Calculated properties

At the DFT-LDA level, an isolated sheet of MoSeTe$_{3}$Ti in No. 12 (2-layer-thick film) shows a WF of 5.4 eV.